1. ordered Si0.5Ge0.5 in Imm2, at 0.5 gigapascals: r2SCAN largest Si–ligand distance in the first coordination shell 2.420 Å, (V − V_0)/V_0 -0.639 %